DFT results

Q: What does DFT (r2SCAN) give for Pd2MnAl (P4/mmm)?
A: The mean Bader basin volume (Pd) is 20.0 Å³, the mean Bader basin volume (Mn) is 12.0 Å³ and the mean Bader basin volume (Al) is 6.0 Å³.

Task: estimate the DFT (r2SCAN) result for cubic Cs4CaPb3F12 (Im-3m, cubic).
Answer: mean Bader basin volume (Cs) 36.7 Å³, mean Bader basin volume (Ca) 11.8 Å³, mean Bader basin volume (Pb) 20.7 Å³ and mean Bader basin volume (F) 17.5 Å³

Task: estimate the DFT (r2SCAN) result for EuPt4In (F-43m).
Answer: mean Bader basin volume (Eu) 16.8 Å³, mean Bader basin volume (Pt) 19.1 Å³ and mean Bader basin volume (In) 18.1 Å³

Task: estimate the r2SCAN+rVV10 result for tetragonal Pd2SI2 (I41/amd, tetragonal).
Answer: mean Bader basin volume (Pd) 21.6 Å³, mean Bader basin volume (S) 18.2 Å³ and mean Bader basin volume (I) 43.9 Å³

Task: estimate the DFT (r2SCAN) result for Rb3K(SeO3)2 (P-3m1).
Answer: mean Bader basin volume (Rb) 27.2 Å³, mean Bader basin volume (K) 18.1 Å³, mean Bader basin volume (Se) 20.8 Å³ and mean Bader basin volume (O) 18.1 Å³

Task: estimate the r2SCAN+rVV10 result for NbS2 (R-3m).
Answer: mean Bader basin volume (Nb) 12.1 Å³ and mean Bader basin volume (S) 23.5 Å³

Q: What does DFT (r2SCAN) give for orthorhombic Y3Ni2Sn2 (Immm, orthorhombic)?
A: The mean Bader basin volume (Y) is 17.3 Å³, the mean Bader basin volume (Ni) is 20.7 Å³ and the mean Bader basin volume (Sn) is 35.2 Å³.

Task: estimate the DFT (r2SCAN) result for monoclinic CoInNbS3 (P21/m, monoclinic).
Answer: mean Bader basin volume (Co) 11.3 Å³, mean Bader basin volume (In) 27.1 Å³, mean Bader basin volume (Nb) 12.4 Å³ and mean Bader basin volume (S) 23.9 Å³

Task: estimate the DFT (r2SCAN) result for hexagonal SrLaPd4Sn2 (P-6m2, hexagonal).
Answer: mean Bader basin volume (Sr) 19.9 Å³, mean Bader basin volume (La) 22.3 Å³, mean Bader basin volume (Pd) 23.1 Å³ and mean Bader basin volume (Sn) 25.1 Å³

Task: estimate the DFT (r2SCAN) result for Pd4CuBi (C2/m).
Answer: mean Bader basin volume (Pd) 16.4 Å³, mean Bader basin volume (Cu) 12.3 Å³ and mean Bader basin volume (Bi) 18.1 Å³

Q: What does r2SCAN+rVV10 give for orthorhombic Cs2NaHgCl5 (Cmc21, orthorhombic)?
A: The mean Bader basin volume (Cs) is 37.5 Å³, the mean Bader basin volume (Na) is 9.8 Å³, the mean Bader basin volume (Hg) is 21.3 Å³ and the mean Bader basin volume (Cl) is 34.8 Å³.

Q: What does DFT (r2SCAN) give for monoclinic La3Pt4Zn2 (C2/m, monoclinic)?
A: The mean Bader basin volume (La) is 20.9 Å³, the mean Bader basin volume (Pt) is 26.4 Å³ and the mean Bader basin volume (Zn) is 15.2 Å³.

Task: estimate the DFT (r2SCAN) result for BaIn2 (Imma).
Answer: mean Bader basin volume (Ba) 30.3 Å³ and mean Bader basin volume (In) 33.7 Å³

Q: What does DFT (r2SCAN) give for orthorhombic ZrTaP (Pnma, orthorhombic)?
A: The mean Bader basin volume (Zr) is 14.5 Å³, the mean Bader basin volume (Ta) is 17.1 Å³ and the mean Bader basin volume (P) is 19.3 Å³.

Task: estimate the r2SCAN+rVV10 result for tetragonal CdMnAl4Se8 (P-4, tetragonal).
Answer: mean Bader basin volume (Cd) 21.1 Å³, mean Bader basin volume (Mn) 15.4 Å³, mean Bader basin volume (Al) 6.3 Å³ and mean Bader basin volume (Se) 36.2 Å³

Task: estimate the DFT (r2SCAN) result for RuIrSi2 (Cm).
Answer: mean Bader basin volume (Ru) 15.2 Å³, mean Bader basin volume (Ir) 17.9 Å³ and mean Bader basin volume (Si) 9.3 Å³

Task: estimate the DFT (r2SCAN) result for tetragonal ScMg2Au3 (P4/mmm, tetragonal).
Answer: mean Bader basin volume (Sc) 10.7 Å³, mean Bader basin volume (Mg) 5.8 Å³ and mean Bader basin volume (Au) 28.8 Å³

Q: What does DFT (r2SCAN) give for cubic MnCo2As (Fm-3m, cubic)?
A: The mean Bader basin volume (Mn) is 10.0 Å³, the mean Bader basin volume (Co) is 11.1 Å³ and the mean Bader basin volume (As) is 15.1 Å³.

Task: estimate the r2SCAN+rVV10 result for PbZnInBr5 (C2/c).
Answer: mean Bader basin volume (Pb) 25.5 Å³, mean Bader basin volume (Zn) 13.9 Å³, mean Bader basin volume (In) 33.6 Å³ and mean Bader basin volume (Br) 40.0 Å³

Q: What does DFT (r2SCAN) give for YSc2P3 (Immm)?
A: The mean Bader basin volume (Y) is 14.3 Å³, the mean Bader basin volume (Sc) is 10.9 Å³ and the mean Bader basin volume (P) is 28.4 Å³.

Q: What does r2SCAN+rVV10 give for Ba6Sb2PBr3 (C2/m)?
A: The mean Bader basin volume (Ba) is 30.9 Å³, the mean Bader basin volume (Sb) is 57.8 Å³, the mean Bader basin volume (P) is 45.2 Å³ and the mean Bader basin volume (Br) is 45.1 Å³.

Task: estimate the r2SCAN+U result for Mn2(SO3)(OH)2 (Pnma).
Answer: mean Bader basin volume (Mn) 10.5 Å³, mean Bader basin volume (H) 2.4 Å³, mean Bader basin volume (S) 10.9 Å³ and mean Bader basin volume (O) 14.5 Å³

Q: What does r2SCAN+rVV10 give for hexagonal Ba2CuAuP2 (P-6m2, hexagonal)?
A: The mean Bader basin volume (Ba) is 25.6 Å³, the mean Bader basin volume (Cu) is 17.8 Å³, the mean Bader basin volume (Au) is 25.1 Å³ and the mean Bader basin volume (P) is 25.7 Å³.

Q: What does r2SCAN+rVV10 give for monoclinic K3Pu2ZrTe6 (C2/m, monoclinic)?
A: The mean Bader basin volume (K) is 22.3 Å³, the mean Bader basin volume (Pu) is 23.8 Å³, the mean Bader basin volume (Zr) is 16.4 Å³ and the mean Bader basin volume (Te) is 48.1 Å³.

Q: What does DFT (r2SCAN) give for orthorhombic HfCo5B2 (Immm, orthorhombic)?
A: The mean Bader basin volume (Hf) is 12.5 Å³, the mean Bader basin volume (Co) is 10.7 Å³ and the mean Bader basin volume (B) is 8.8 Å³.

Task: estimate the DFT (r2SCAN) result for orthorhombic Y2Cu (Pnma, orthorhombic).
Answer: mean Bader basin volume (Y) 19.9 Å³ and mean Bader basin volume (Cu) 34.7 Å³

Q: What does DFT (r2SCAN) give for melilite-type Gd2Be2GeO7?
A: The mean Bader basin volume (Gd) is 14.3 Å³, the mean Bader basin volume (Be) is 1.4 Å³, the mean Bader basin volume (Ge) is 7.2 Å³ and the mean Bader basin volume (O) is 13.7 Å³.

Q: What does r2SCAN+rVV10 give for monoclinic C14H10N2OS (Pc, monoclinic)?
A: The mean Bader basin volume (C) is 10.2 Å³, the mean Bader basin volume (H) is 6.2 Å³, the mean Bader basin volume (O) is 17.2 Å³, the mean Bader basin volume (N) is 15.8 Å³ and the mean Bader basin volume (S) is 24.9 Å³.

Task: estimate the DFT (r2SCAN) result for orthorhombic AgGe2SiP4 (Fmm2, orthorhombic).
Answer: mean Bader basin volume (Ag) 20.9 Å³, mean Bader basin volume (Ge) 17.5 Å³, mean Bader basin volume (Si) 9.1 Å³ and mean Bader basin volume (P) 24.4 Å³

Task: estimate the r2SCAN+U result for Ag2FeGaO4 (P-3m1).
Answer: mean Bader basin volume (Ag) 18.0 Å³, mean Bader basin volume (Fe) 7.5 Å³, mean Bader basin volume (Ga) 7.2 Å³ and mean Bader basin volume (O) 11.7 Å³

Q: What does r2SCAN+rVV10 give for monoclinic Rb2PuHfTe4 (P2/m, monoclinic)?
A: The mean Bader basin volume (Rb) is 29.5 Å³, the mean Bader basin volume (Pu) is 23.7 Å³, the mean Bader basin volume (Hf) is 16.4 Å³ and the mean Bader basin volume (Te) is 46.0 Å³.

Q: What does DFT (r2SCAN) give for monoclinic Fe2Ni6Au (C2/m, monoclinic)?
A: The mean Bader basin volume (Fe) is 10.3 Å³, the mean Bader basin volume (Ni) is 11.1 Å³ and the mean Bader basin volume (Au) is 17.3 Å³.